DFT (PBEsol) gives monosilane (Cmcm) a volume of the unit cell (20 atoms) of 135.9 Å³.

WC predicts that AsGaIn2P2 (P3m1) has a volume of the unit cell (Z = 1) of 150.0 Å³.

SevenNet-l3i5 (machine-learned potential) gives AsO4Ta (Cmc21) a volume of the unit cell (24 atoms) of 328.7 Å³ and a volume per atom of 13.70 Å³.

r2SCAN+rVV10 gives Cd4MnTe4Se (I-4) a volume of the unit cell (Z = 2) of 651.2 Å³.

r2SCAN+SOC predicts that Cd2LaMg (Fm-3m) has a volume of the unit cell of 408.5 Å³, a number of atoms in the cell of 16 and a volume per atom of 25.53 Å³.

r2SCAN meta-GGA gives Mg8Sc (I4/mmm) a volume of the unit cell (18 atoms) of 409.5 Å³ and a volume per atom of 22.75 Å³.

DFT-LDA gives Ti3Si2 (P63mc) a volume of the unit cell of 728.0 Å³ and a number of formula units Z of 10.

PET-OMat-S (machine-learned potential) predicts that Cd2MgS5Sn2 (Imm2) has a volume of the unit cell (Z = 2) of 439.7 Å³ and a volume per atom of 21.98 Å³.

r2SCAN meta-GGA gives Hf2IrTi3 (R-3m) a volume of the unit cell (hexagonal axes, Z = 3) of 323.4 Å³ and a volume per atom of 17.97 Å³.

r2SCAN+U gives MnO6PbTe (P312) a volume of the unit cell (Z = 1) of 122.8 Å³.

DFT (PBEsol) gives In3PbSr (I-4m2) a volume of the unit cell (10 atoms) of 303.0 Å³.

PBEsol+D3 predicts that calcium zinc oxysulfide (P63mc) has a volume of the unit cell (8 atoms) of 133.7 Å³.

r2SCAN+rVV10 predicts that GaLaO6Te (P-31c) has a volume of the unit cell (Z = 2) of 238.9 Å³.

mBEEF gives AgGaS4Sn (I-4) a volume of the unit cell of 353.8 Å³, a number of atoms in the cell of 14 and a volume per atom of 25.27 Å³.

r2SCAN meta-GGA gives InGa3Al4Sb8 (R3m) a volume of the unit cell (hexagonal axes, 48 atoms) of 1436 Å³.

SevenNet-0 (machine-learned potential) gives Al4AsSe3 (I4/mmm) a volume of the unit cell of 297.5 Å³ and a number of formula units Z of 2.

r2SCAN meta-GGA predicts that MgCd2Hg2S5 (R3m) has a volume of the unit cell (hexagonal axes) of 754.2 Å³, a number of formula units Z of 3 and a volume per atom of 25.14 Å³.

r2SCAN meta-GGA gives TiAs2 (Pnma) a volume of the unit cell (12 atoms) of 202.1 Å³.

DFT (PBEsol) gives Fe3Mn3Sn2 (P-6m2) a volume of the unit cell (8 atoms) of 105.4 Å³.

r2SCAN+U gives CoO5Sr2Y (P-1) a volume of the unit cell (54 atoms) of 711.2 Å³.

r2SCAN meta-GGA predicts that Ag5Na7O16Sb4 (P2) has a volume of the unit cell (Z = 1) of 418.3 Å³.

r2SCAN+rVV10 gives brucite Mg(OH)2 (P-3m1) a volume of the unit cell of 39.20 Å³ and a number of formula units Z of 1.

DFT (PBEsol) gives SrPtZnSi2 (F222) a volume of the unit cell (Z = 4) of 358.5 Å³.

PET-OMat-S (machine-learned potential) predicts that Ag3Ba3Ca2Pd3Sr (C2) has a volume of the unit cell of 737.0 Å³ and a number of formula units Z of 2.